compound & theory & remark & result \\
\hline
Si2N2O (110) (Cmc2_1) with a Ra (110) (Im-3m) overlayer & r²SCAN+rVV10 with HSE06 band edges & this method failed a lab check: a barrier's change between two metals on one substrate & electron barrier 3.12 eV; hole barrier 3.53 eV \\
V (110) on top of LiCl (110) (rock salt type) & r²SCAN+rVV10 with HSE06 band edges & - & electron barrier 2.39 eV \\
interface between Pd3Sn and 6H-SiC (0001) & r²SCAN with HSE06 band edges & this method failed its lab check & electron barrier 1.21 eV; hole barrier 1.70 eV \\
InGaAs2 (001) (P-4m2) [zincblende (100)] with a SrNb4O6 (001) (P4/mmm) overlayer & r²SCAN+rVV10 with HSE06 band edges & this method failed a lab check: a barrier's change between two metals on one substrate & electron barrier -0.30 eV; hole barrier 0.86 eV \\
interface between InP3 and AlGaN2 (0001) & r²SCAN with HSE06 band edges & this method failed its lab check & electron barrier 0.82 eV; hole barrier 3.36 eV \\
NaTlO2 (10-14) (R-3m) with an InBi (001) (P4/nmm) overlayer & r²SCAN+rVV10 with HSE06 band edges & this method failed a lab check: a barrier's change between two metals on one substrate & electron barrier 0.03 eV; hole barrier 1.79 eV \\
ZnGeN2 (120) (Pna2_1) with a NbAu2 (10-11) (P6/mmm) overlayer & r²SCAN+rVV10 with HSE06 band edges & this method failed a lab check: a barrier's change between two metals on one substrate & electron barrier 1.20 eV; hole barrier 2.07 eV \\
SrCuAs (11-20) (P6_3/mmc) with an Al (111) (Fm-3m) overlayer, lattice match 4 & r²SCAN+rVV10 with HSE06 band edges & this method failed a lab check: a barrier's change between two metals on one substrate & electron barrier 0.423 eV; hole barrier 0.102 eV \\
interface between Hf2Si and Si (110), with Pt segregation & r²SCAN with HSE06 band edges & this method failed its lab check & electron barrier 0.58 eV; hole barrier 0.54 eV \\
Pnma Cr3C2(001) on F-43m GaP(110), fit 2 & r²SCAN+rVV10 with HSE06 band edges & this method failed a lab check: a barrier's change between two metals on one substrate & electron barrier 0.939 eV; hole barrier 1.27 eV \\
P21/m Nb2Se3(10-1) on Fm-3m Xe(110) & r²SCAN+rVV10 with HSE06 band edges & this method failed a lab check: a barrier's change between two metals on one substrate & electron barrier 3.72 eV; hole barrier 3.25 eV \\
SiC (110) (F-43m) with a ScPd3 (100) (Pm-3m) overlayer & r²SCAN+rVV10 with HSE06 band edges & this method failed a lab check: a barrier's change between two metals on one substrate & electron barrier 0.84 eV; hole barrier 1.39 eV \\
Bi (01-12)/GaS monolayer & r²SCAN+rVV10 with HSE06 band edges & this method failed a lab check: a barrier's change between two contacts, against spectra & electron barrier 0.617 eV; hole barrier 2.657 eV \\
interface between Pt2Ge and GaAs (001) & r²SCAN with HSE06 band edges & this method failed a lab check: a barrier's change between two contacts on one III–V crystal; this method failed a lab check: a barrier's change between two nitrides or other such compounds on Si or Ge & electron barrier 0.82 eV; hole barrier 0.40 eV \\
RbLaSe2 (10-14) (R-3m) with a NbN (100) (Fm-3m) overlayer & r²SCAN+rVV10 with HSE06 band edges & this method failed a lab check: a barrier's change between two metals on one substrate & electron barrier 0.650 eV; hole barrier 2.22 eV \\
Ba3P4 (110) (Fdd2) with a NdPt2 (100) (Fd-3m) overlayer & r²SCAN+rVV10 with HSE06 band edges & this method failed a lab check: a barrier's change between two metals on one substrate; 4f levels left out & electron barrier 0.24 eV; hole barrier 0.83 eV \\